Computed values

Q: What does MS0 give for Mg5SeS2Te2 (Imm2)?
A: The cell volume is 548.6 Å³ and the number of formula units Z is 2.

Task: estimate the r2SCAN result for Ca3Ga2Ge4O14 (C2).
Answer: cell volume (Z = 2) 562.6 Å³